orthorhombic ordered Mg0.25Zn0.75Se0.75Te0.25 [Amm2] / LDA / unit cell volume (16 atoms) 387.3 Å³
ScAlZrSe5 [P3m1] / r²SCAN+rVV10 / cell volume 200.1 Å³ / number of atoms in the cell 8
L10 TiGa [P4/mmm] / MACE-MPA-0 (machine-learned potential) / volume of the conventional unit cell (2 atoms) 31.41 Å³
orthorhombic manganese uranate (MnUO4) [Cmmm] / r²SCAN+U / cell volume (12 atoms) 157.4 Å³
trigonal selenium [P3_121] / r²SCAN+D3(BJ) / unit cell volume (3 atoms) 81.35 Å³ / volume per atom 27.12 Å³
Zr2Ge3 [Pmmn] / r²SCAN / unit-cell volume 185.1 Å³ / number of formula units Z 2
orthorhombic C3 Ca2 Mg1 O9 [P2_12_12_1] / r²SCAN / cell volume V 724.2 Å³ / number of formula units Z 4 / volume per atom 12.07 Å³
monoclinic ordered ZrTe0.75Se0.25 [C2] / r²SCANh / conventional cell volume (16 atoms) 369.9 Å³ / volume per atom 23.12 Å³
ScIrSn [F-43m] / rev-vdW-DF2 / cell volume (Z = 4) 255.1 Å³
delafossite YCuO2 [R-3m] / PBEsol / conventional cell volume (hexagonal axes, Z = 3) 180.8 Å³
orthorhombic C2 Nb2 Zr1 [Immm] / AM05 / volume of the conventional unit cell 138.9 Å³ / number of atoms in the cell 10
Mg2RuO4 [P4122] / HSE06 / unit-cell volume (Z = 4) 304.6 Å³
orthorhombic platinum monogermanide / r²SCAN / unit cell volume (8 atoms) 131.3 Å³ / volume per atom 16.42 Å³
hexagonal Co1 Ni4 Pd5 [P-6m2] / PBEsol / unit-cell volume (Z = 1) 127.5 Å³ / volume per atom 12.75 Å³
YCuC [P63/mmc] / r²SCAN / volume of the unit cell (6 atoms) 83.10 Å³
2H-molybdenum diselenide / vdW-DF-cx / cell volume V 120.4 Å³ / number of formula units Z 2 / volume per atom 20.07 Å³